{"formula": "LaIrPtSn2", "sg": "P4/nmm", "xc": "DFT (r2SCAN)", "theoretical density [g cm⁻³]": 11.3}
{"formula": "TaMoN", "sg": "P4/nmm", "case": "at 300 K", "xc": "DFT (r2SCAN)", "median heat-carrier speed in the most thermally conductive direction [km s⁻¹]": 2.1, "median lifetime of the phonons responsible for heat conduction along the easiest heat-flow direction [ps]": 31}
{"formula": "Mg11V6O26", "sg": "P-1", "xc": "r²SCAN+U", "formation energy [eV/atom]": -2.77}
{"formula": "Gd(OH)2Cl", "sg": "P21/m", "xc": "DFT (r2SCAN)", "phonon cut-off frequency ν_max [cm^-1]": 3761, "frequency of the highest longitudinal optical (LO) mode at the Γ point [cm^-1]": 3761, "average phonon wavenumber [cm^-1]": 731, "Debye temperature from the mean phonon frequency [K]": 1402, "largest phonon band gap [cm^-1]": 2890, "zero-point energy correction [meV per atom]": 135.9}